First-principles data

| Compound | Symmetry | Case | Method | Remark | Formation energy [eV] |
|---|---|---|---|---|---|
| CsGdS2 | P6_3/mmc | neutral Gd vacancy, supercell size: 32 atoms, reference: pure elements | DFT (PBEsol) | - | 9.91 |
| CdZn5S4Se2 | Pm | neutral Zn vacancy (site 3 of 5), supercell size: 24 atoms, reference: pure elements | hybrid DFT (HSE06) | doubtful: it includes the strain energy of another functional's geometry | 5.05 |
| YRuAl11 | P-1 | neutral antisite Y on the Al sublattice (next to 10 Al), supercell size: 26 atoms, reference: pure elements | DFT (PBEsol) | - | 0.59 |
| Ta13W3 | Amm2 | neutral Ta vacancy (site 3 of 7), 32-atom cell, Ta-rich | N12 | doubtful: it includes the strain energy of another functional's geometry | 3.90 |